{"formula": "Sr3Pt2Ga4", "sg": "C2/m", "xc": "r2SCAN meta-GGA", "number of electrons in occupied 5d states per Pt atom": 9.1, "centre of gravity of the occupied Pt 5d states with respect to the Fermi energy [eV]": -3.27, "number of electrons in occupied 4s states per Ga atom": 1.4, "centre of gravity of the occupied Ga 4s states with respect to the Fermi energy [eV]": -6.22, "number of electrons in occupied 4p states per Ga atom": 2.5, "centre of gravity of the occupied Ga 4p states with respect to the Fermi energy [eV]": -2.27}
{"formula": "BaSb2B2O7", "sg": "R32", "case": "F on O's site, site 3b at 0 0 0.5, in the growth that favours it most", "xc": "r2SCAN with HSE06 band edges", "remark": "further charges may be stable", "charge-state +1 formation energy (E_F at the VB maximum) [eV]": -1.27}
{"formula": "BaPt(PO4)2", "sg": "No. 12", "case": "p-type transport", "xc": "r2SCAN + spin-orbit coupling", "600 K Seebeck coefficient when doped to 1e+18 carriers per cubic centimeter [μV K⁻¹]": 745, "600 K Seebeck coefficient when doped to 1e+19 carriers per cubic centimeter [μV K⁻¹]": 546, "600 K Seebeck coefficient when doped to 1e+20 carriers per cubic centimeter [μV K⁻¹]": 348, "600 K Seebeck coefficient when doped to 1e+21 carriers per cubic centimeter [μV K⁻¹]": 154}
{"formula": "Li3H2F", "sg": "No. 71", "xc": "DFT (PBEsol)", "electron effective mass [mₑ]": 0.67}
{"formula": "LBO (LiB3O5)", "sg": "Pna21", "xc": "r2SCAN meta-GGA", "mean Li Bader volume [Å3]": 3.3, "mean B Bader volume [Å3]": 1.4, "mean O Bader volume [Å3]": 14.5}
{"formula": "TiCoIrPt", "sg": "No. 47", "xc": "r2SCAN meta-GGA", "elastic constant C44 [GPa]": 200, "elastic constant C55 [GPa]": 161, "elastic constant C66 [GPa]": 153}
{"formula": "KMgPuCl6", "sg": "No. 163", "xc": "r2SCAN+rVV10", "Pu-projected spin moment magnitude from a calculation with spin-orbit coupling [μ_B]": 4.55, "net spin moment μ_S from a spin-orbit calculation [μB per formula unit]": 4.86}
{"formula": "CsKPdH4", "sg": "I-4m2", "xc": "r2SCAN + spin-orbit coupling", "spin-orbit-induced spin splitting in the valence band [meV]": 30, "spin splitting of the conduction band [meV]": 0.00}
{"formula": "LaAsO3 (10-1)", "sg": "No. 11", "case": "top layer As, then 2 O", "xc": "r2SCAN meta-GGA", "direction-averaged surface stress (tensile positive) [N/m]": 0.3}
{"formula": "RuO2 (101) [P42/mnm]/MgF2 (101) [P42/mnm] interface, fit 2", "xc": "r2SCAN+rVV10 with HSE06 band edges", "remark": "this method failed a lab check: a barrier's change between two metals on one substrate", "n-SBH [eV]": 4.72, "p-SBH [eV]": 4.91}
{"formula": "YMgPd2Ga2", "sg": "No. 164", "xc": "r2SCAN meta-GGA", "electronic density of states at the Fermi level N(E_F) [per eV per atom]": 0.45}
{"formula": "BaAgNiF6", "sg": "C2", "xc": "r2SCAN+U", "formation energy [eV per atom]": -2.57}
{"formula": "Y3Ge5 on GaN(0001)", "xc": "r2SCAN with HSE06 band edges", "remark": "this method failed its lab check", "n-SBH [eV]": 1.91, "p-SBH [eV]": 1.24}
{"formula": "Ba2TaO5", "sg": "Pnma", "case": "(100) surface, ending in BaO2 over O, Ta and Ba", "xc": "r2SCAN meta-GGA", "surface relaxation Δz of the outer O atoms (relative to the slab center, outward positive) [angstrom]": -0.22, "surface relaxation Δz of the outer Ba atoms (relative to the slab center, outward positive) [angstrom]": -0.19}
{"formula": "TlYZnS3", "sg": "No. 63", "xc": "r2SCAN meta-GGA", "E above hull [meV/atom]": 47, "E_coh [eV per atom]": 4.19, "mass density [g/cm^3]": 5.08, "formation energy per atom including spin-orbit coupling [eV per atom]": -1.406}
{"formula": "Li3Ta7O19", "sg": "No. 176", "xc": "r2SCAN shifted to the HSE06 gap", "absorption threshold for vertical transitions at α = 1 μm⁻¹ [eV]": 4.80, "computed excess of the optical onset over the energy gap [eV]": 0.37, "absorption threshold for vertical transitions at α = 10 μm⁻¹ [eV]": 5.16, "optical absorption coefficient for vertical transitions at a wavelength of 589 nm [per μm]": 0.00, "ideal PCE at 0.5 μm absorber thickness (direct transitions only) [%]": 0.0}